Computed values

| formula | space group | method | remark | result |
|---|---|---|---|---|
| rhombohedral Y2Zn15Al2 | R-3m, #166 | DFT-r2SCAN | - | shortest Zn–Zn bond length 2.52 Å; shortest Al–Al bond length 2.59 Å; Y–Al nearest-neighbor distance 3.07 Å |
| tetragonal TiTaGe | I4/mmm, #139 | DFT-PBEsol | - | density of electronic states g(E) within roughly 0.2 eV on either side of the Fermi level 0.568 states/eV per atom |
| L21 Cu2ZrIn | - | r2SCAN, with independent particles | - | optical constant k of the film at 365 nm 2.04; 365 nm refractive index (RI) of the film 3.34 |
| cubic TlTe3(211) slab | Im-3m, #229 | r2SCAN+rVV10 | perhaps lowered by a distortion | specific surface energy 0.2 J/m² |